Simulation summary

## cubic Ni<sub>2</sub>CsF<sub>6</sub> (Fd-3m, no. 227)
r²SCAN+U results
S<sub>vib</sub> at 50 K: 31.5 J/(mol K)
S<sub>vib</sub> at 100 K: 82.8 J/(mol K)
S<sub>vib</sub> at 200 K: 177.3 J/(mol K)
S<sub>vib</sub> at 298 K: 250.2 J/(mol K)
S<sub>vib</sub> at 600 K: 396.0 J/(mol K)
S<sub>vib</sub> at 1000 K: 507.6 J/(mol K)

## Aurivillius-phase lead bismuth niobate (PbBi2Nb2O9) (Cmc2<sub>1</sub>, no. 36)
DFT-r2SCAN results
C<sub>V</sub> at 50 K: 70 J/(mol K)
C<sub>V</sub> at 100 K: 144 J/(mol K)
C<sub>V</sub> at 200 K: 238 J/(mol K)
C<sub>V</sub> at 298 K: 283 J/(mol K)
C<sub>V</sub> at 600 K: 329 J/(mol K)
C<sub>V</sub> at 1000 K: 342 J/(mol K)

## rhombohedral strontium nitride fluoride (Sr<sub>2</sub>NF) (R-3m, no. 166)
DFT-r2SCAN results
lowest zone-center optical phonon frequency (negative if imaginary): 109.2 cm⁻¹
α<sub>V</sub>/3 (300 K): 19.55 ×10⁻⁶ K⁻¹
linear thermal expansion coefficient perpendicular to the c axis at 300 K: 16.02 ×10⁻⁶ K⁻¹
linear thermal expansivity along c at 300 K: 26.60 ×10⁻⁶ K⁻¹
average Grüneisen parameter at 300 K: 1.758
C<sub>p</sub> at 300 K: 94.00 J/(mol K)

## a-Ag<sub>5</sub>Sb<sub>25</sub>Te<sub>20</sub>Se<sub>50</sub>
r²SCAN+rVV10 results
remark: a learned potential made the glass
lattice vibrational entropy at 300 K: 5.65 k_B per atom
zero-point energy: 20.2 meV atom⁻¹

## orthorhombic SnAg<sub>2</sub>Se<sub>2</sub>S (Cmc2<sub>1</sub>, no. 36)
r²SCAN+rVV10 results
S<sub>vib</sub> at 50 K: 63.0 J/(mol K)
S<sub>vib</sub> at 100 K: 124.2 J/(mol K)
S<sub>vib</sub> at 200 K: 210.0 J/(mol K)
S<sub>vib</sub> at 298 K: 265.8 J/(mol K)
S<sub>vib</sub> at 600 K: 367.8 J/(mol K)
S<sub>vib</sub> at 1000 K: 443.4 J/(mol K)

## tetragonal Ga<sub>10</sub>NiLa<sub>2</sub> (I4/mmm, no. 139)
DFT-r2SCAN results
formation energy relative to the convex hull: 0.0 meV atom⁻¹
E<sub>coh</sub> per atom: 3.69 eV per atom
total density of states (TDOS) at E<sub>F</sub>: 0.23 per eV per atom
Sommerfeld parameter γ from the bare DOS at E<sub>F</sub>: 7.0 mJ/(mol K²)
density ρ: 6.98 g/cm^3

## trigonal Mo<sub>3</sub>W<sub>2</sub>ZrN<sub>6</sub> (P312, no. 149)
PBEsol+DMFT results
Sommerfeld parameter γ: 13.63 mJ/(mol K²)

## hexagonal Ga<sub>3</sub>Rh<sub>2</sub>IrSc<sub>3</sub> (P-62m, no. 189)
PBEsol+DMFT results
Sommerfeld parameter γ: 14.760 mJ/(mol K²)

## tetragonal CoLaAs<sub>2</sub> (P4/nmm, no. 129), (101) slab, d<sub>slab</sub> = 10.9 Å
PBEsol+DMFT results
Sommerfeld parameter γ: 8.364 mJ/(mol K²)

## triclinic MoSc<sub>2</sub>CaO<sub>6</sub> (P1, no. 1)
r²SCAN+U results
S<sub>vib</sub> at 50 K: 6 J/(mol K)
S<sub>vib</sub> at 100 K: 33 J/(mol K)
S<sub>vib</sub> at 200 K: 108 J/(mol K)
S<sub>vib</sub> at 298 K: 177 J/(mol K)
S<sub>vib</sub> at 600 K: 328 J/(mol K)
S<sub>vib</sub> at 1000 K: 450 J/(mol K)

## cubic Cr4 Pd1 Rh1 (F-43m, no. 216)
DFT-r2SCAN results
formation energy relative to the convex hull: 327 meV atom⁻¹
E<sub>coh</sub> per atom: 3.69 eV per atom
total density of states (TDOS) at E<sub>F</sub>: 0.81 per eV per atom
Sommerfeld parameter γ from the bare DOS at E<sub>F</sub>: 11.52 mJ/(mol K²)
density ρ: 8.48 g/cm^3

## cubic FeMo<sub>3</sub> (Pm-3n, no. 223)
PBEsol+DMFT results
Sommerfeld parameter γ: 35.400 mJ/(mol K²)

## orthorhombic AuAgZr<sub>4</sub>C<sub>2</sub> (Amm2, no. 38)
DFT-r2SCAN results
formation energy relative to the convex hull: 17 meV atom⁻¹
E<sub>coh</sub> per atom: 6.25 eV per atom
total density of states (TDOS) at E<sub>F</sub>: 0.62 per eV per atom
Sommerfeld parameter γ from the bare DOS at E<sub>F</sub>: 11.60 mJ/(mol K²)
density ρ: 8.61 g/cm^3
spin-orbit-corrected formation energy per atom: -0.723 eV per atom

## tetragonal PtRuSc<sub>2</sub> (P4/mmm, no. 123)
PBEsol+DMFT results
Sommerfeld parameter γ: 2.540 mJ/(mol K²)

## orthorhombic CoLuH<sub>3</sub> (Cmcm, no. 63)
PBEsol+DMFT results
Sommerfeld parameter γ: 4.820 mJ/(mol K²)

## KGe3As3 (Pnma)
r²SCAN+rVV10 results
C<sub>V</sub> at 50 K: 58.8 J/(mol K)
C<sub>V</sub> at 100 K: 114.1 J/(mol K)
C<sub>V</sub> at 200 K: 154.0 J/(mol K)
C<sub>V</sub> at 298 K: 164.5 J/(mol K)
C<sub>V</sub> at 600 K: 172.2 J/(mol K)
C<sub>V</sub> at 1000 K: 173.6 J/(mol K)

## hexagonal NbInS<sub>2</sub> (P6<sub>3</sub>/mmc, no. 194)
DFT-r2SCAN results
formation energy relative to the convex hull: 43 meV atom⁻¹
E<sub>coh</sub> per atom: 4.69 eV per atom
total density of states (TDOS) at E<sub>F</sub>: 0.38 per eV per atom
Sommerfeld parameter γ from the bare DOS at E<sub>F</sub>: 3.60 mJ/(mol K²)
density ρ: 5.54 g/cm^3

## monoclinic Ni<sub>2</sub>Co<sub>3</sub>Ta<sub>2</sub> (C2/m, no. 12)
DFT-r2SCAN results
formation energy relative to the convex hull: 75 meV atom⁻¹
E<sub>coh</sub> per atom: 5.77 eV per atom
total density of states (TDOS) at E<sub>F</sub>: 0.62 per eV per atom
Sommerfeld parameter γ from the bare DOS at E<sub>F</sub>: 10.22 mJ/(mol K²)
density ρ: 12.49 g/cm^3
spin-orbit-corrected formation energy per atom: -0.147 eV per atom

## K2Cu2PdSe4 (C2/m)
DFT-r2SCAN results
formation energy relative to the convex hull: 69 meV atom⁻¹
E<sub>coh</sub> per atom: 3.29 eV per atom
total density of states (TDOS) at E<sub>F</sub>: 0.33 per eV per atom
Sommerfeld parameter γ from the bare DOS at E<sub>F</sub>: 7.11 mJ/(mol K²)
density ρ: 5.13 g/cm^3

## tetragonal AlCu<sub>2</sub>Ti (P4/mmm, no. 123), 67% unlike-species pairs, P4/mmm ordering
PBEsol+DMFT results
Sommerfeld parameter γ: 8.980 mJ/(mol K²)

## rhombohedral Ir<sub>3</sub>ZnBa<sub>4</sub>O<sub>12</sub> (R-3m, no. 166)
DFT-r2SCAN results
formation energy relative to the convex hull: 2 meV atom⁻¹
E<sub>coh</sub> per atom: 5.17 eV per atom
total density of states (TDOS) at E<sub>F</sub>: 0.51 per eV per atom
Sommerfeld parameter γ from the bare DOS at E<sub>F</sub>: 24.2 mJ/(mol K²)
density ρ: 8.26 g/cm^3
spin-orbit-corrected formation energy per atom: -1.927 eV per atom

## cubic PdCo<sub>4</sub>Hf (F-43m, no. 216)
DFT-r2SCAN results
formation energy relative to the convex hull: 70 meV atom⁻¹
E<sub>coh</sub> per atom: 5.13 eV per atom
total density of states (TDOS) at E<sub>F</sub>: 1.07 per eV per atom
Sommerfeld parameter γ from the bare DOS at E<sub>F</sub>: 15.18 mJ/(mol K²)
density ρ: 11.12 g/cm^3
spin-orbit-corrected formation energy per atom: -0.241 eV per atom

## monoclinic Sn<sub>2</sub>CoMg<sub>8</sub> (C2/m, no. 12)
DFT-r2SCAN results
formation energy relative to the convex hull: 113 meV atom⁻¹
E<sub>coh</sub> per atom: 2.30 eV per atom
total density of states (TDOS) at E<sub>F</sub>: 0.39 per eV per atom
Sommerfeld parameter γ from the bare DOS at E<sub>F</sub>: 10.0 mJ/(mol K²)
density ρ: 3.47 g/cm^3
spin-orbit-corrected formation energy per atom: -0.030 eV per atom

## Cu2ZnSnS4 (P-42c)
DFT-r2SCAN results
S<sub>vib</sub> at 50 K: 31.2 J/(mol K)
S<sub>vib</sub> at 100 K: 87.2 J/(mol K)
S<sub>vib</sub> at 200 K: 184.0 J/(mol K)
S<sub>vib</sub> at 298 K: 253.6 J/(mol K)
S<sub>vib</sub> at 600 K: 386.4 J/(mol K)
S<sub>vib</sub> at 1000 K: 486.4 J/(mol K)

## tetragonal RhCaO (P4<sub>2</sub>/mmc, no. 131)
PBEsol+DMFT results
Sommerfeld parameter γ: 12.492 mJ/(mol K²)

## orthorhombic PdK<sub>2</sub>S<sub>2</sub> (Immm, no. 71)
DFT-r2SCAN results
C<sub>V</sub> at 50 K: 40.0 J/(mol K)
C<sub>V</sub> at 100 K: 80.0 J/(mol K)
C<sub>V</sub> at 200 K: 108.5 J/(mol K)
C<sub>V</sub> at 298 K: 117.0 J/(mol K)
C<sub>V</sub> at 600 K: 122.5 J/(mol K)
C<sub>V</sub> at 1000 K: 124.0 J/(mol K)

## monoclinic In<sub>4</sub>Ni<sub>2</sub>Mg<sub>3</sub> (C2/m, no. 12)
DFT-r2SCAN results
formation energy relative to the convex hull: 77 meV atom⁻¹
E<sub>coh</sub> per atom: 2.78 eV per atom
total density of states (TDOS) at E<sub>F</sub>: 0.40 per eV per atom
Sommerfeld parameter γ from the bare DOS at E<sub>F</sub>: 8.37 mJ/(mol K²)
density ρ: 5.99 g/cm^3

## orthorhombic GaAl<sub>2</sub>Rh<sub>3</sub>Zr<sub>3</sub> (Amm2, no. 38)
PBEsol+DMFT results
Sommerfeld parameter γ: 13.149 mJ/(mol K²)

## tetragonal SnPt<sub>2</sub>Co (P4/mmm, no. 123)
PBEsol+DMFT results
remark: not the ground state
Sommerfeld parameter γ: 40.84 mJ/(mol K²)

## tetragonal AlMoV<sub>2</sub> (P4<sub>2</sub>/mmc, no. 131)
PBEsol+DMFT results
Sommerfeld parameter γ: 16.276 mJ/(mol K²)

## hexagonal NbTiCP (P-6m2, no. 187)
DFT-r2SCAN results
formation energy relative to the convex hull: 0.0 meV atom⁻¹
E<sub>coh</sub> per atom: 6.58 eV per atom
total density of states (TDOS) at E<sub>F</sub>: 0.22 per eV per atom
Sommerfeld parameter γ from the bare DOS at E<sub>F</sub>: 2.12 mJ/(mol K²)
density ρ: 5.84 g/cm^3

## CaLaPdAu (F-43m)
DFT-r2SCAN results
formation energy relative to the convex hull: 50 meV atom⁻¹
E<sub>coh</sub> per atom: 4.18 eV per atom
total density of states (TDOS) at E<sub>F</sub>: 0.61 per eV per atom
Sommerfeld parameter γ from the bare DOS at E<sub>F</sub>: 5.76 mJ/(mol K²)
density ρ: 8.26 g/cm^3
spin-orbit-corrected formation energy per atom: -0.802 eV per atom